Calculated properties

crystal; symmetry; theory; remark; magnetic moment per formula unit [μB]
GeCr2SiSe6; R3, no. 146; rVV10; another spin order may be lower; 6.0
Mn3N; Pmma, no. 51; DFT (r2SCAN); -; 0.18
KCuGaF6; C2, no. 5; DFT-PBEsol; another spin order may be lower; 1.00
La2PuB6C3; R-3m, no. 166; DFT (r2SCAN); not the ground state; 4.73
Sr3LaZrNb3O12; C2/c, no. 15; DFT (r2SCAN); -; 0.22
Li3Pd4Te; Im-3m; r2SCAN+rVV10; -; 0.00
Ca2PdZrO6; P4/mmm; DFT (r2SCAN); -; 1.02
CuSn2Bi3; Imm2, no. 44; r2SCAN+rVV10; -; 0.00
BaIn2Te4; C222, no. 21; r2SCAN+rVV10; -; 0.00
NpCu2Ge2; I4/mmm, no. 139; DFT-PBE; -; 0.00
VRu4Ge3; I4/mmm, no. 139; DFT (r2SCAN); other calculations of this phase find no net moment; 0.94
Rb2NaGaF6; Fm-3m; DFT (r2SCAN); -; 0.00
ZnHfRuO6; P321, no. 150; r2SCAN+rVV10; -; 2.00
K6Si2H5S4Cl; I4, no. 79; hybrid DFT (HSE06); -; 0.00
Ni3Be5; Im-3m, no. 229; DFT (r2SCAN); -; 0.00
half-Heusler HfIrSb; -; DFT-PBE; -; 0.00
ScRh4Si2; Pnma; DFT (r2SCAN); -; 0.00
Sr2Y2Al3TaO12; Pc, no. 7; DFT (r2SCAN); -; 0.00
Tl2BaTe4; P4/nbm, no. 125; DFT (r2SCAN); -; 0.00
Fe2AlC; P6_3/mmc, no. 194; DFT (r2SCAN); -; 0.00
NiAuBi3; P2_1/m, no. 11; DFT (r2SCAN); -; 0.00
Rb2NbO2N; Cmce; r2SCAN+rVV10; -; 0.00
SnSi2O5; C2, no. 5; r2SCAN+rVV10; -; 0.00
YCu3O6; P2_1/c, no. 14; DFT (r2SCAN); -; 0.00
GaSb2SeS3Cl; P21/m; r2SCAN+rVV10; -; 0.00
CaLu3O2N2; R-3m, no. 166; DFT-PBE; -; 0.00
Ag13Te; P3, no. 143; r2SCAN+rVV10; -; 0.00
NdMg7; Pmmn; DFT-PBE; 4f moments left out; 0.00
BaSr3Ce2O6; C2, no. 5; DFT (r2SCAN); another spin order may be lower; 2.14
Ag2HgF4; P4_32_12, no. 96; r2SCAN+rVV10; -; 0.00
SrGa2Si2; I4/mmm, no. 139; DFT (r2SCAN); -; 0.00
Mn3FeP4; Pm; DFT (r2SCAN); -; 0.00